Calculated properties

SevenNet-0 (machine-learned potential) run on RuAgCu2 (P3m1) finished: softest optical mode frequency at q = 0 (negative if unstable) = 34.57 cm-1
PET-MAD-S 1.6 (machine-learned potential) run on Ge2 Ir1 W1 (Fm-3m, #225) finished: softest optical mode frequency at q = 0 (negative if unstable) = 121.7 cm-1
DFT-PBEsol run on hcp Ag, +1% uniaxial strain along [1-100] finished: softest optical mode frequency at q = 0 (negative if unstable) = 71.83 cm-1, e-ph coupling constant = 0.149, mean free path l_e of conduction electrons at 300 K = 43.32 nm [measured: unstrained Ag (Fm-3m): electron–phonon coupling constant = 0.1 (point-contact (transport-like) lambda, free-electron model, point-contact spectroscopy)]
PET-MAD-S 1.6 (machine-learned potential) run on K1 S2 Ti1 (P-3m1, #164) finished: softest optical mode frequency at q = 0 (negative if unstable) = 112.8 cm-1